Simulation summary

According to r²SCAN+rVV10, O$_{63.64}$Zr$_{18.18}$Al$_{18.18}$ glass (remark: a learned potential made the glass) has a mass density of 4.53 g/cm^3.
At the r²SCAN level, LaZrO2 (Fd-3m) shows a ρ of 7.67 g/cm^3, a decomposition energy (negative if stable) of 275 meV atom⁻¹, a cohesive energy of the solid of 6.60 eV/atom and a density of states at the Fermi energy of 0.55 per eV per atom.
At the r²SCAN level, rhombohedral Mg$_{2}$ZrCo$_{9}$ (R$\bar{3}$m) shows a ρ of 7.12 g/cm^3.
At the r²SCAN+rVV10 level, Hf$_{0.9}$Sr$_{0.1}$O$_{1.453}$N$_{0.298}$ glass (remark: a learned potential made the glass) shows a mass density of 9.043 g/cm^3, a Young's modulus (Y) of 132.699 GPa, a mean cationic coordination number ⟨CN⟩ of 6.208, an average bond length of 2.176 Å and an energy of formation of -3.329 eV/atom.
According to r²SCAN+rVV10, SnO$_{2}$–In$_{2}$O$_{3}$ glass (84.4 mol% SnO$_{2}$, 15.6 mol% In$_{2}$O$_{3}$) (remark: a learned potential made the glass) has a mass density of 6.750 g/cm^3, a Young's modulus (Y) of 124.051 GPa, a mean cationic coordination number ⟨CN⟩ of 5.901, an average bond length of 2.097 Å and an energy of formation of -1.759 eV/atom.
According to r²SCAN, trigonal Li$_{5}$Cu$_{2}$Al$_{2}$ (P$\bar{3}$m1) has a ρ of 2.80 g/cm^3, a decomposition energy (negative if stable) of 39 meV atom⁻¹, a cohesive energy of the solid of 2.66 eV/atom and a density of states at the Fermi energy of 0.34 per eV per atom.
According to r²SCAN+rVV10, TcGa31Sb8As24 (R3m) has a ρ of 5.46 g/cm^3, a decomposition energy (negative if stable) of 62 meV atom⁻¹ and a cohesive energy of the solid of 3.39 eV/atom.
According to r²SCAN+rVV10, amorphous Ag13P9Te73Se5 (remark: a learned potential made the glass) has a mass density of 5.991 g/cm^3, a Young's modulus (Y) of 24.532 GPa, an average coordination number of 3.070, an average bond length of 2.791 Å and an energy of formation of 0.106 eV/atom.
According to r²SCAN+U, orthorhombic V$_{8}$O$_{15}$F (Pmm2) has a ρ of 4.62 g/cm^3, a decomposition energy (negative if stable) of 10 meV atom⁻¹ and a density of states at the Fermi energy of 0.11 per eV per atom.
According to r²SCAN, orthorhombic vanadyl phosphate (VPO$_{5}$) (Pmmn) (spin-restricted) has a ρ of 2.82 g/cm^3 and a cohesive energy of the solid of 5.43 eV/atom.
At the r²SCAN+U level, monoclinic Ti$_{3}$SiO$_{8}$ (P2$_{1}$/m) shows a ρ of 3.94 g/cm^3 and a decomposition energy (negative if stable) of 81 meV atom⁻¹.
At the r²SCAN level, hexagonal Re$_{2}$N (P6$_{3}$/mmc) shows a ρ of 18.74 g/cm^3, a cohesive energy of the solid of 6.68 eV/atom and a density of states at the Fermi energy of 0.33 per eV per atom.
According to r²SCAN, orthorhombic RbY$_{20}$Ge$_{18}$Te$_{2}$ (Cmmm) has a ρ of 5.71 g/cm^3, a decomposition energy (negative if stable) of 44 meV atom⁻¹, a cohesive energy of the solid of 4.85 eV/atom and a density of states at the Fermi energy of 0.47 per eV per atom.
At the r²SCAN level, tetragonal SrYSnSb$_{3}$ (P4mm) shows a ρ of 6.15 g/cm^3, a decomposition energy (negative if stable) of 195 meV atom⁻¹, a cohesive energy of the solid of 3.49 eV/atom and a density of states at the Fermi energy of 0.38 per eV per atom.
At the r²SCAN level, orthorhombic K$_{2}$CoO$_{3}$ (Cmcm) shows a ρ of 3.45 g/cm^3, a decomposition energy (negative if stable) of 46 meV atom⁻¹ and a cohesive energy of the solid of 3.95 eV/atom.
At the r²SCAN level, monoclinic Nb$_{2}$Se$_{2}$S (P2$_{1}$/m) shows a ρ of 6.28 g/cm^3, a decomposition energy (negative if stable) of 38 meV atom⁻¹, a cohesive energy of the solid of 5.28 eV/atom and a density of states at the Fermi energy of 0.37 per eV per atom.
According to r²SCAN+rVV10, monoclinic In$_{3}$Se$_{4}$ (C2/m) has a ρ of 6.23 g/cm^3, a decomposition energy (negative if stable) of 11 meV atom⁻¹, a cohesive energy of the solid of 3.34 eV/atom and a density of states at the Fermi energy of 0.16 per eV per atom.
At the r²SCAN level, tetragonal Mg$_{2}$Ir$_{4}$Hg$_{2}$Al (I4/mmm) (spin-restricted) shows a ρ of 14.58 g/cm^3, a cohesive energy of the solid of 4.28 eV/atom and a density of states at the Fermi energy of 0.396 per eV per atom.
At the r²SCAN level, monoclinic Ca$_{3}$IrSi$_{3}$ (Cm) (spin-restricted) shows a ρ of 4.13 g/cm^3, a cohesive energy of the solid of 4.58 eV/atom and a density of states at the Fermi energy of 0.467 per eV per atom.
According to r²SCAN, glassy Co$_{62}$Fe$_{22}$P$_{16}$ (at.%) (remark: a learned potential made the glass) has a mass density of 7.968 g/cm^3, an average coordination number of 12.255, an average bond length of 2.510 Å and an energy of formation of -0.087 eV/atom.
At the r²SCAN level, monoclinic LaYO$_{2}$(O$_{2}$) (Cm) shows a ρ of 5.71 g/cm^3, a decomposition energy (negative if stable) of 28 meV atom⁻¹ and a cohesive energy of the solid of 6.39 eV/atom.
According to GGA-PBEsol, orthorhombic MgMn$_{2}$SeTe$_{2}$ (Immm) (remark: not the ground state) has a ρ of 5.861 g/cm^3, an average nearest-neighbor distance of 2.733 Å, an a-axis length of 3.980 Å, a unit-cell edge length b of 5.577 Å, a c-axis lattice parameter of 11.96 Å and an average nearest-neighbor distance at the 6-coordinate Mn site of 2.790 Å.
According to r²SCAN, monoclinic Ca$_{2}$YRhO$_{6}$ (P2$_{1}$/c) has a ρ of 4.82 g/cm^3.
At the r²SCAN level, monoclinic BaSn$_{3}$S$_{4}$ (Pm) shows a ρ of 4.77 g/cm^3, a decomposition energy (negative if stable) of 43 meV atom⁻¹ and a cohesive energy of the solid of 3.89 eV/atom.